- Cu3O16P4Pb3 [C2/c]: r2SCAN cell volume V (104 atoms) 1408 Å³, volume per atom 13.54 Å³
- InAlNSb [Pmc21]: PET-OMAD-S (machine-learned potential) cell volume 162.0 Å³, number of atoms in the cell 8
- ideal beta-cristobalite O2Si: Tersoff (force field) unit cell volume (24 atoms) 437.6 Å³, volume per atom 18.23 Å³
- Cl4Zr [P2/c]: PET-OMat-S+D3(BJ) (machine-learned potential) cell volume V (Z = 2) 276.6 Å³, volume per atom 27.66 Å³
- AlCo2Ge [P4/mmm]: r2SCAN unit cell volume (Z = 1) 46.16 Å³
- BaNbPO2 [P4/mmm]: r2SCAN unit cell volume 86.49 Å³, number of atoms in the cell 5, volume per atom 17.30 Å³
- AlGa2LaSb4 [C2/m]: vdW-DF-C09 conventional cell volume (16 atoms) 419.0 Å³
- Bi4Fe7MnO18 [P1]: PBE+U volume of the conventional unit cell (30 atoms) 427.2 Å³
- Mg2GaSi [Amm2]: SevenNet-l3i5 (machine-learned potential) volume of the conventional unit cell 156.9 Å³, number of formula units Z 2
- CGeSi2 [P3m1]: optB86b-vdW volume of the conventional unit cell (Z = 3) 177.8 Å³
- Sn2CSe6 [C222]: PBE unit cell volume 631.7 Å³, number of atoms in the cell 18, volume per atom 35.09 Å³
- Mg2Zn2SiGeO8 [Cm]: rigid-ion Morse (force field) cell volume 327.2 Å³, number of formula units Z 2
- Pt4Se3S [I-42m]: LDA cell volume 320.2 Å³, number of atoms in the cell 16
- FeGa4N5 [C2]: r2SCAN volume of the conventional unit cell 454.8 Å³, number of atoms in the cell 40, volume per atom 11.37 Å³
- AuSbSn [F-43m]: PBEsol unit cell volume 304.7 Å³, number of atoms in the cell 12
- Zr3Se4 [Cmmm]: r2SCAN unit-cell volume (14 atoms) 313.9 Å³, volume per atom 22.42 Å³
- Nb3C2HS [P-3m1]: r2SCAN volume of the conventional unit cell 172.6 Å³, number of atoms in the cell 14
- Br6HfSn [P-31c]: r2SCAN+rVV10 cell volume V (Z = 2) 533.8 Å³
- SrRhAs [P213]: PBEsol cell volume V 273.4 Å³, number of formula units Z 4, volume per atom 22.78 Å³
- AgNa2O2Rb [Pnnm]: r2SCAN conventional cell volume (Z = 2) 226.3 Å³, volume per atom 18.86 Å³
- CuGe6Y2 [Amm2]: PBEsol cell volume V (18 atoms) 341.0 Å³
- Au2Ca4P4PdPt [Imm2]: HSE06 unit-cell volume (Z = 2) 491.5 Å³
- AuSn [Pm-3m]: HSE12 unit cell volume (2 atoms) 43.43 Å³
- C12H10AgN3O5 [C2]: r2SCAN+rVV10 cell volume V (62 atoms) 613.2 Å³, volume per atom 9.890 Å³
- Ga5Li3Si2 [P-4m2]: r2SCAN unit cell volume 166.4 Å³, number of atoms in the cell 10
- Fe5CoGe6 [P2/m]: r2SCAN unit cell volume 173.5 Å³, number of atoms in the cell 12, volume per atom 14.46 Å³
- D019 Cd3Mg: PBE unit-cell volume 174.6 Å³, number of formula units Z 2
- Ag2GeS4Si [Fmm2]: LDA conventional cell volume (32 atoms) 645.4 Å³
- MoN2Zr [P63/mmc]: r2SCAN cell volume 87.20 Å³, number of formula units Z 2
- CoSiTi [P-62m]: LDA cell volume V 110.2 Å³, number of formula units Z 3, volume per atom 12.24 Å³
- BrO3RbU [P21/m]: r2SCAN conventional cell volume (12 atoms) 269.9 Å³, volume per atom 22.49 Å³
- PtNiCuAl3 [P3m1]: r2SCAN cell volume V (Z = 1) 78.26 Å³